First-principles data

PBEsol predicts that Ag1 Fe1 Pd3 (C2/m) (remark: doubtful: the cells may differ in a second way, such as a distortion that only some of them made, so their differences needn't come from the stated change) has a unit cell volume of 289.0 Å³ and a number of formula units Z of 4.